Computed values

compound; space group; system; functional; remark; result; expt.
tetragonal AgPt₂W; P4/mmm; -; r2SCAN; -; "W 5d orbital occupancy per atom 4.9; occupied W 5d band center relative to the Fermi level -3.46 eV; Pt 5d orbital occupancy per atom 8.9; occupied Pt 5d band center relative to the Fermi level -3.85 eV; Ag 4d orbital occupancy per atom 9.8; occupied Ag 4d band center relative to the Fermi level -4.42 eV"; -
tetragonal ordered In₀.₅Al₀.₅N; I4̄2d; -; HSE06; -; calculated electronic band gap 2.5 eV; In0.5Al0.5N (alloy, wurtzite, P63mc): optical gap 2.56 eV (film, sputtered on sapphire, degenerate n-type 10^20-10^21 cm-3, Burstein-Moss shifted)
ordered Hf₀.₅Zr₀.₅O₂; Cmmm; nitrogen dopant on an oxygen site, 4g site at (0.3, 0, 0); HSE06; -; full width at half maximum of the emission band at room temperature for electron capture at charge 0 0.71 eV; -
cubic CePa₃Rb₄S₁₂; Im3̄m; -; r²SCAN+rVV10; -; "Rb 4p orbital occupancy per atom 6.0; occupied Rb 4p band center relative to the Fermi level -9.98 eV; Ce 5d orbital occupancy per atom 2.2; Ce 4f orbital occupancy per atom 1.0; occupied Ce 4f band center relative to the Fermi level -1.03 eV; Pa 6d orbital occupancy per atom 2.8"; -
corundum Al₂O₃; -; interstitial magnesium diffusion, +2 charge state; HSE06; this method missed its lab check; ΔE_m for three-dimensional migration 2.51 eV; -
KSbSeTe; R3m; -; MS2; doubtful: it includes the strain energy of another functional's geometry; formation enthalpy -0.6 eV per atom; -
hexagonal SiTe₂Ti₆; P6̄2m; -; r2SCAN; -; "Te 5p orbital occupancy per atom 4.4; occupied Te 5p band center relative to the Fermi level -5.23 eV"; -
In2Al3N5; R-3m; -; HSE06; -; calculated lowest direct band-gap energy E_dir 3.626 eV; -
orthorhombic BaNb₂O₆; Pmma; (100) surface, terminated by half a layer of BaO, with O beneath, from the bulk band edges; HSE06; -; VBM depth below vacuum 6.5 eV; -
orthorhombic ScSi₄Sr; Pbam; -; r2SCAN; -; "plasma frequency 2.85 eV; root-mean-square Fermi velocity 3.92 ×10⁵ m/s; λ × ρ_0 25.6 ×10⁻¹⁶ Ω m²; min. plasma freq. 2.25 eV; maximum plasma frequency 3.33 eV; ρ_0λ along the best axis 20.4 ×10⁻¹⁶ Ω m²"; -
orthorhombic GaO₆Y₃; Cmc2₁; -; r2SCAN; -; "volumetric mass density 5.41 g/cm^3; energy above the lowest-energy combination of other phases 2 meV per atom; energy of cohesion 6.65 eV per atom"; -
tetragonal MoNi₂Pt; I4/mmm; -; PET-OMat-S (machine-learned potential); -; softest optical mode frequency at q = 0 (negative if unstable) 142.2 1/cm; -